DFT results

Ca3Mg6SbP2As3 (space group P31m) was studied in r2SCAN, where its volume of the unit cell equals 353.3 Å³, its number of formula units Z equals 1 and its volume per atom equals 23.55 Å³.
C16H19BrO3 (space group P-1) was studied in r2SCAN+rVV10, where its conventional cell volume equals 700.4 Å³, its number of formula units Z equals 2 and its volume per atom equals 8.980 Å³.
Within PET-OMat-S (machine-learned potential), Nb2Ni (space group I4/mcm) is found to have a cell volume (12 atoms) of 189.5 Å³.
LiAu2P (space group I4_1/amd) was studied in r2SCAN+rVV10, where its cell volume V equals 630.1 Å³ and its number of formula units Z equals 8.
CoB (space group Pnma) was studied in PBEsol, where its cell volume equals 60.54 Å³ and its number of formula units Z equals 4.
Within PET-OMat-S (machine-learned potential), FePt3Ni2 (space group Pmmm) is found to have a cell volume of 162.8 Å³, a number of formula units Z of 2 and a volume per atom of 13.56 Å³.
MnFe2Ni (space group R-3m) was studied in PBEsol (remark: doubtful), where its cell volume (hexagonal axes, Z = 3) equals 123.8 Å³.
Cs2B3C13 (space group Pmm2) was studied in r2SCAN, where its unit cell volume (18 atoms) equals 273.6 Å³.